r2SCAN+rVV10 predicts that C6H2K2N2O4 [Pnma] has a nearest-neighbour C–H distance of 1.08 angstrom, a nearest-neighbour C–O distance of 1.25 angstrom, a nearest-neighbour C–N distance of 1.33 angstrom and a nearest-neighbour K–O distance of 2.74 angstrom. r2SCAN gives Zr$_3$As$_2$ [Pnma] a nearest-neighbour Zr–As distance of 2.70 angstrom.